Calculated properties

GGA-PBEsol predicts that orthorhombic potassium triselenide (space group Cmc21) has a total spin moment of 0.00 μB per formula unit.
r²SCAN gives Rb2SiTe5 (space group I4/mcm) a magnetic moment of 0.00 μB/formula unit.
r²SCAN gives tetragonal Al3As12Ga8Zn (space group P-42m) a total magnetic moment of 0.00 μB per formula unit.
r²SCAN predicts that cubic AlPt3 has a magnetic moment per formula unit of 0.00 μB.
r²SCAN gives hexagonal CoLaNi4 (space group P6/mmm) a net magnetic moment of 2.92 μB per formula unit.
HSEsol gives monoclinic AsBiO3 (space group Cc) a magnetic moment per formula unit of 0.00 μB.
MGGAC gives Ni2CoPb (space group F-43m) (remark: another spin order may be lower) a net moment per formula unit of 2.19 μB.
r²SCAN predicts that orthorhombic Ge2Y (space group Cmcm) has a net moment per formula unit of 0.00 μB.